RaWO4 (space group I4_1/a); r²SCAN; energy separation ΔE to the next valence band: 0.00 eV
RbGe3As3 (space group Pnma); r²SCAN+rVV10; energy separation ΔE to the next valence band: 0.00 eV
NdBi2O4Br (space group P4/mmm); r²SCAN; energy separation ΔE to the next valence band: 0.59 eV
C17H12Cl2N2O2Pb (space group P-1); r²SCAN+rVV10; energy separation ΔE to the next valence band: 0.12 eV
Cs2PdAt2Cl4 (space group I4/mmm); r²SCAN+rVV10; energy separation ΔE to the next valence band: 0.00 eV
Ca2OSe (space group P4/nmm); r²SCAN; energy separation ΔE to the next valence band: 0.02 eV
GeRuTe (space group P21/c); r²SCAN; energy separation ΔE to the next valence band: 0.00 eV
Na3Ca2TaO6 (space group Fddd); r²SCAN; energy separation ΔE to the next valence band: 0.00 eV
CaAcAlS4 (space group P2_1/m); r²SCAN; energy separation ΔE to the next valence band: 0.23 eV
C16H13ClOS (space group Cc); r²SCAN+rVV10; energy separation ΔE to the next valence band: 0.17 eV
SrSiS3 (space group C2/m); r²SCAN; energy separation ΔE to the next valence band: 0.01 eV
PrNdPm2N4 (space group P2/m); r²SCAN; energy separation ΔE to the next valence band: 0.00 eV
lithium zirconium phosphate (space group P2_1/c); r²SCAN; energy separation ΔE to the next valence band: 0.00 eV
BaGaBi (space group P3m1); r²SCAN+rVV10; energy separation ΔE to the next valence band: 1.02 eV
BaNbAsO6 (space group P312); r²SCAN; energy separation ΔE to the next valence band: 0.23 eV
SrTmInBr6 (space group P-31c); r²SCAN+rVV10; energy separation ΔE to the next valence band: 0.45 eV
Rb2KCaBr5 (space group Immm); r²SCAN+rVV10; energy separation ΔE to the next valence band: 0.00 eV
Pa(SO4)2F (space group P-3m1); r²SCAN; energy separation ΔE to the next valence band: 0.01 eV
CaBeB2O5 (space group P21/c); r²SCAN; energy separation ΔE to the next valence band: 0.00 eV
KAlSiS4 (space group I-4); r²SCAN+rVV10; energy separation ΔE to the next valence band: 0.00 eV
In3OCl7 (space group P3m1); r²SCAN+rVV10; energy separation ΔE to the next valence band: 0.00 eV
KTlCdBr6 (space group P312); r²SCAN+rVV10; energy separation ΔE to the next valence band: 0.00 eV
TlHF2 (space group I4/mcm); r²SCAN; energy separation ΔE to the next valence band: 0.07 eV
La2ZnPdO6 (space group P2_1/c); r²SCAN; energy separation ΔE to the next valence band: 0.00 eV
K2TeSe3 (space group P2_1/c); r²SCAN+rVV10; energy separation ΔE to the next valence band: 0.00 eV
ZnTe2O5 (space group Pbcn); r²SCAN; energy separation ΔE to the next valence band: 0.33 eV
CaLa2SnO6 (space group R3); r²SCAN; energy separation ΔE to the next valence band: 0.18 eV
NaSiON (space group Pca2_1); r²SCAN; energy separation ΔE to the next valence band: 0.31 eV
Janus SnSeS (space group P3m1); r²SCAN+rVV10; energy separation ΔE to the next valence band: 0.00 eV
RbNaAgH3 (space group P2_1/m); r²SCAN; energy separation ΔE to the next valence band: 0.30 eV
Sr4Al6O12(SO4) (space group I-43m); r²SCAN; energy separation ΔE to the next valence band: 0.34 eV
Ba3Sb2(PO4)4 (space group C2/c); r²SCAN; energy separation ΔE to the next valence band: 0.15 eV